BeCd2O3 [Imm2]
functional: DFT-PBEsol
volume of the conventional unit cell: 146.6 Å³
number of atoms in the cell: 12

Y2Se3 [Fddd]
functional: r²SCAN+rVV10
volume of the conventional unit cell (Z = 16): 2286 Å³

ferroelectric orthorhombic HfO2
functional: AM05
volume of the conventional unit cell (12 atoms): 131.7 Å³

In2SnS [I-42d]
functional: r²SCAN+rVV10
volume of the conventional unit cell: 488.8 Å³
number of formula units Z: 4

K2ZnTe2 [Ibam]
functional: DFT (r2SCAN)
volume of the conventional unit cell: 714.0 Å³
number of atoms in the cell: 20

Cr2Mn7Si2B9 [Cmcm]
functional: DFT (r2SCAN)
volume of the conventional unit cell (Z = 4): 705.6 Å³
volume per atom: 8.820 Å³

WSbS5 [C2/c]
functional: DFT-PBEsol
volume of the conventional unit cell (Z = 4): 607.8 Å³
volume per atom: 21.71 Å³

Au2TlP2 [Cmcm]
functional: r²SCAN+rVV10
volume of the conventional unit cell: 417.6 Å³
number of formula units Z: 4

IrAsTe [P2_13]
functional: DFT (r2SCAN)
volume of the conventional unit cell (12 atoms): 238.8 Å³
volume per atom: 19.90 Å³

Ni5Au3 [I4/mmm]
functional: SevenNet-0 (machine-learned potential)
volume of the conventional unit cell: 219.3 Å³
number of atoms in the cell: 16

Ca2Pd3Sn2 [R3m]
functional: r²SCAN+D3(BJ)
volume of the conventional unit cell (hexagonal axes): 438.5 Å³
number of formula units Z: 3

MgAg2SnS4 [P-42m]
functional: SevenNet-l3i5 (machine-learned potential)
volume of the conventional unit cell: 196.5 Å³
number of formula units Z: 1
volume per atom: 24.57 Å³